First-principles data

1. MgGa3Al in Cmce, no. 64: r2SCAN average Bader volume per Mg atom 6.7 Å^3, average Bader volume per Ga atom 23.0 Å^3, average Bader volume per Al atom 15.7 Å^3
2. C24H34O14 in P-1: r2SCAN+rVV10 average Bader volume per C atom 7.9 Å^3, average Bader volume per H atom 4.6 Å^3, average Bader volume per O atom 17.8 Å^3